| crystal | space group | method | result | lab value |
|---|---|---|---|---|
| KGaI2 | Cm | r2SCAN+rVV10 | energy above the convex hull 109 meV per atom; E_coh 2.68 eV per atom; density 3.85 g/cm^3; spin-orbit-corrected formation energy per atom -0.950 eV per atom | - |
| OsBr3Cl | Cc | r2SCAN+rVV10 | energy above the convex hull 45 meV per atom; E_coh 3.17 eV per atom; density 5.76 g/cm^3; spin-orbit-corrected formation energy per atom -0.308 eV per atom | - |
| CuMg30O32Zn | P4/mmm | r2SCAN | energy above the convex hull 11 meV per atom; E_coh 5.16 eV per atom; density 3.82 g/cm^3 | - |
| Tl2CeMgSe4 | P2/m | r2SCAN+rVV10 | energy above the convex hull 33 meV per atom; E_coh 3.94 eV per atom; density 6.68 g/cm^3; spin-orbit-corrected formation energy per atom -1.194 eV per atom | - |
| AgAsO5Ti | C2/c | r2SCAN | energy above the convex hull 4 meV per atom; E_coh 4.96 eV per atom; density 5.23 g/cm^3 | - |
| CsIBr6 | C2/m | r2SCAN+rVV10 | energy above the convex hull 55 meV per atom; E_coh 1.92 eV per atom; density 3.99 g/cm^3; spin-orbit-corrected formation energy per atom -0.529 eV per atom | - |
| Cu3F12FeRb2 | P1 | r2SCAN+U | energy above the convex hull 2 meV per atom; density 3.99 g/cm^3 | - |
| LiAlF4 | P21/c | r2SCAN | energy above the convex hull 10 meV per atom; E_coh 5.09 eV per atom; density 3.15 g/cm^3 | - |
| FO3V2 | Amm2 | r2SCAN+U | energy above the convex hull 3 meV per atom; density 4.44 g/cm^3 | FO3V2 (rutile, P42/mnm): density 4.57 g/cm³ (X-ray density, X-ray cell) |
| SnVF5 | Immm | r2SCAN+U | energy above the convex hull 74 meV per atom; density 3.87 g/cm^3; spin-orbit-corrected formation energy per atom -2.782 eV per atom | - |
| Sr5Fe3F19 | Cc | r2SCAN+U | energy above the convex hull 10 meV per atom; density 4.29 g/cm^3 | - |
| F6HK | C2/m | r2SCAN | energy above the convex hull 27 meV per atom; E_coh 2.27 eV per atom; density 2.12 g/cm^3 | - |
| AuO6PtTe | C2/c | r2SCAN | energy above the convex hull 57 meV per atom; E_coh 3.75 eV per atom; density 8.90 g/cm^3; spin-orbit-corrected formation energy per atom -0.595 eV per atom | - |
| CuTe2Y | P3m1 | r2SCAN+rVV10 | energy above the convex hull 29 meV per atom; E_coh 4.42 eV per atom; density 6.10 g/cm^3; spin-orbit-corrected formation energy per atom -1.039 eV per atom | - |
| Cl6NaPbV | P312 | r2SCAN+U+rVV10 | energy above the convex hull 44 meV per atom; density 3.57 g/cm^3; spin-orbit-corrected formation energy per atom -1.514 eV per atom | - |
| CsGeKS3 | C2/m | r2SCAN+rVV10 | energy above the convex hull 0.0 meV per atom; E_coh 3.64 eV per atom; density 3.12 g/cm^3 | - |
| I6PaPd | C2/m | r2SCAN+rVV10 | energy above the convex hull 37 meV per atom; E_coh 3.30 eV per atom; density 5.91 g/cm^3; spin-orbit-corrected formation energy per atom -0.794 eV per atom | - |
| AcFeO6Po | P-31c | r2SCAN+U | energy above the convex hull 17 meV per atom; density 7.23 g/cm^3; spin-orbit-corrected formation energy per atom -1.880 eV per atom | - |
| α-O8Pb3V2 | - | r2SCAN | energy above the convex hull 0.0 meV per atom; E_coh 5.19 eV per atom; density 7.11 g/cm^3; spin-orbit-corrected formation energy per atom -1.998 eV per atom | O8Pb3V2 (P21/c): formation enthalpy -2374 kJ/mol (298 K) |
| Ac3S8Tl3U | R-3m | r2SCAN+rVV10 | energy above the convex hull 99 meV per atom; E_coh 4.99 eV per atom; density 6.20 g/cm^3; spin-orbit-corrected formation energy per atom -1.676 eV per atom | - |
| As4CoF18 | P21/c | r2SCAN+U+rVV10 | energy above the convex hull 0.0 meV per atom; density 3.77 g/cm^3 | - |
| F7PuTl3 | Cm | r2SCAN | energy above the convex hull 10 meV per atom; E_coh 4.25 eV per atom; density 7.40 g/cm^3; spin-orbit-corrected formation energy per atom -2.791 eV per atom | - |
| Sr6Si2NF | Fm-3m | r2SCAN+rVV10 | energy above the convex hull 20 meV per atom; E_coh 3.83 eV per atom; density 3.90 g/cm^3 | - |
| AlO4P | I-4 | r2SCAN | energy above the convex hull 7 meV per atom; E_coh 5.91 eV per atom; density 2.19 g/cm^3 | AlO4P (berlinite, P3121): density 2.618 g/cm³ (calculated from X-ray cell) |